When MgAl₇ [P6̄m2, #187] is calculated with r²SCAN (remark: doubtful: it includes the strain energy of another functional's geometry), the enthalpy of mixing ΔH_mix with respect to pure P63/mmc magnesium and P63/mmc aluminum is 6.323 meV/atom.